First-principles data

We ran revPBE on C15 NbCr2 (Fd-3m) and found that its formation energy is -0.03 eV/atom. Experiment gives it a formation enthalpy of -20.9 kJ/mol (cubic, 298 K).
We ran r2SCAN+rVV10 on ordered Cs0.5Rb0.5RuS2 (Cm) and found that its formation energy is -0.80 eV/atom.
We ran PET-OMAD-S (machine-learned potential) on RuRh7 (Fm-3m) and found that its formation energy is 0.02 eV/atom.
We ran r²SCAN on ordered W0.25Mo0.75Fe2 (R3m) and found that its formation energy is 0.15 eV/atom.
We ran GGA-PBEsol on Sc4SbS4 (I4/m) and found that its formation energy is -1.74 eV/atom.
We ran rVV10 on Hf3SSe5 (P3m1) and found that its formation energy is -1.34 eV/atom.
When ordered GeS0.8Se0.2 (R-3m) is calculated with HSE, the formation energy is -0.13 eV/atom.
When CaPtN (P4_2/mmc) is calculated with r²SCAN, the formation energy is -0.84 eV/atom.
We ran MS0 on CaZnOTe (P6_3mc) and found that its formation energy is -1.68 eV/atom.
When Sr3RuN3 (P6_3/m) is calculated with r²SCAN, the formation energy is -0.72 eV/atom.
We ran r²SCAN on CrFeGe (P4/mmm) and found that its formation energy is 0.05 eV/atom.
We ran rVV10 on HfMoSe3Te (P3m1) and found that its formation energy is -0.71 eV/atom.
When HgCd2S3 (Cc) is calculated with r2SCAN+rVV10, the formation energy is -0.59 eV/atom.
When ordered MgSe0.2S0.8 (I4/mmm) is calculated with r2SCAN+rVV10, the formation energy is -1.64 eV/atom.
We ran r²SCAN on ZrCuGe (P4/nmm) and found that its formation energy is -0.65 eV/atom.
When Ca2Rh2Sn (P4/mbm) is calculated with r²SCAN, the formation energy is -0.58 eV/atom.
When Sc2Ti2BiSb (I4mm) is calculated with HSE (remark: doubtful: it includes the strain energy of another functional's geometry), the formation energy is -0.64 eV/atom.
When Tl2SeI4 (I4/mmm) is calculated with LDA, the formation energy is -0.59 eV/atom.
We ran r²SCAN on Cs2RbPuO5 (Immm) and found that its formation energy is -2.24 eV/atom.
We ran r2SCAN+rVV10 on Na3GdI2Br4 (C2) and found that its formation energy is -1.78 eV/atom.
When orthorhombic GdMn2O5 is calculated with r²SCAN, the formation energy is -2.70 eV/atom.
We ran MACE-MPA-0 (machine-learned potential) on ordered ZnGa0.5Al0.5 (C2/m) (remark: doubtful: it relaxed to a cell whose proportions differ from the given one's by over 8%) and found that its formation energy is 0.03 eV/atom.
We ran HSE on TiV4W (F-43m) and found that its formation energy is -0.05 eV/atom.
When ordered ZrI0.5Cl0.5Br2 (Pm) is calculated with r2SCAN+rVV10 (remark: doubtful: it includes the strain energy of another functional's geometry), the formation energy is -1.80 eV/atom.
We ran MS-PBEl on Cu2Ag (P6_3/mmc) and found that its formation energy is 0.19 eV/atom.
We ran LDA on Ni4In3Sn3 (P2/c) (remark: doubtful: it includes the strain energy of another functional's geometry) and found that its formation energy is -0.07 eV/atom.
We ran r²SCAN on Hf3Cu3N (Fd-3m) and found that its formation energy is -0.70 eV/atom.
We ran r²SCAN on Sc4LiCu (Cmmm) and found that its formation energy is -0.02 eV/atom.
We ran r²SCAN on BaSb2As2O11 (R-3m) and found that its formation energy is -1.64 eV/atom.
We ran r2SCAN+rVV10 on AgTeSe3 (C2/m) and found that its formation energy is 0.03 eV/atom.
We ran r²SCAN on Sc2HfInB4 (P-6m2) and found that its formation energy is -0.84 eV/atom.
We ran r2SCAN+SOC on Ca3Ag2 (P-3m1) and found that its formation energy is -0.19 eV/atom.